Computed values

Q: What does r²SCAN give for tetragonal Cu$_4$TiSc$_3$ (P4/mmm, #123)?
A: The net spin moment is 0.13 μB/atom.

Q: What does r²SCAN+rVV10 give for C41H35FeNP2 (P1)?
A: The convex hull distance ΔE$_{hull}$ is 211 meV atom⁻¹, the cohesive energy per atom is 5.14 eV atom⁻¹ and the calculated density is 1.41 g cm⁻³.